First-principles data

WC-type hafnium(III) nitride
functional: PET-OMAD-S (machine-learned potential)
volume of the conventional unit cell: 23.37 Å³
number of formula units Z: 1

Ti<sub>2</sub>NbC<sub>2</sub>N (space group P6<sub>3</sub>/mmc)
functional: DFT (PBEsol)
volume of the conventional unit cell: 120.8 Å³
number of atoms in the cell: 12

A15 V<sub>3</sub>Ge
functional: PBE0
volume of the conventional unit cell: 106.2 Å³
number of atoms in the cell: 8
volume per atom: 13.28 Å³

Ga<sub>2</sub>AlNAs<sub>2</sub> (space group Imm2)
functional: DFT (PBE)
volume of the conventional unit cell (Z = 2): 225.7 Å³

MgZnI4 (space group I41/amd)
functional: DFT (PBE)
volume of the conventional unit cell: 839.6 Å³
number of formula units Z: 4
volume per atom: 34.98 Å³

Si<sub>4</sub>CGe<sub>3</sub> (space group P-4m2)
functional: hybrid DFT (HSE06)
volume of the conventional unit cell (8 atoms): 144.7 Å³

TiMnCoSn (space group F-43m)
functional: r2SCAN+rVV10
volume of the conventional unit cell: 216.6 Å³
number of formula units Z: 4

Cs<sub>2</sub>LiNbS<sub>4</sub> (space group P-1)
functional: DFT (PBE)
volume of the conventional unit cell: 521.3 Å³
number of atoms in the cell: 16

Nb<sub>2</sub>In<sub>15</sub>S<sub>3</sub> (space group P-6m2)
functional: DFT (r2SCAN)
volume of the conventional unit cell: 484.6 Å³
number of atoms in the cell: 20
volume per atom: 24.23 Å³

YGaSn (space group I4<sub>1</sub>md)
functional: DFT (r2SCAN)
volume of the conventional unit cell: 290.5 Å³
number of atoms in the cell: 12

Ti<sub>10</sub>B<sub>5</sub>CSi<sub>4</sub> (space group Pm)
functional: DFT (r2SCAN)
volume of the conventional unit cell: 265.7 Å³
number of atoms in the cell: 20

WRe7 (space group Pmmm)
functional: EAM (force field)
volume of the conventional unit cell (Z = 1): 119.5 Å³
volume per atom: 14.94 Å³

Lu<sub>7</sub>Nb<sub>8</sub>VC<sub>16</sub> (space group P-1)
functional: DFT (r2SCAN)
volume of the conventional unit cell (Z = 1): 391.0 Å³

Ca3Sn (space group P63/m)
functional: DFT (r2SCAN)
volume of the conventional unit cell: 253.1 Å³
number of atoms in the cell: 8

Ti<sub>6</sub>In<sub>2</sub>N (space group P-3m1)
functional: DFT (LDA)
volume of the conventional unit cell (9 atoms): 138.3 Å³

magnesium cobalt sulfide (MgCo<sub>2</sub>S<sub>4</sub>) (space group Fd-3m)
functional: DFT (LDA)
volume of the conventional unit cell: 882.6 Å³
number of atoms in the cell: 56

MgZnGa (space group I4mm)
functional: MS0
remark: doubtful: it relaxed to a cell whose proportions differ from the given one's by over 8%
volume of the conventional unit cell (6 atoms): 105.1 Å³

Nb<sub>2</sub>S<sub>5</sub> (space group I4/mmm)
functional: SevenNet-l3i5 (machine-learned potential)
volume of the conventional unit cell (Z = 2): 495.8 Å³

Ag13In2 (space group P-1)
functional: DFT (r2SCAN)
volume of the conventional unit cell (15 atoms): 268.1 Å³

WCoGe (space group Pnma)
functional: DFT (r2SCAN)
volume of the conventional unit cell: 158.3 Å³
number of atoms in the cell: 12

TaPdAl (space group I4mm)
functional: WC
volume of the conventional unit cell (Z = 2): 91.77 Å³
volume per atom: 15.29 Å³

cyclododecasulfur (elemental sulfur)
functional: PET-OMat-S+D3(BJ) (machine-learned potential)
volume of the conventional unit cell: 603.2 Å³
number of atoms in the cell: 24

SbBr<sub>3</sub>Cl<sub>6</sub> (space group C2)
functional: r2SCAN+D4
volume of the conventional unit cell (Z = 2): 765.6 Å³

orthorhombic Co4IrNiAl2 (space group No. 65)
functional: DFT (PBEsol)
volume of the conventional unit cell (Z = 2): 182.0 Å³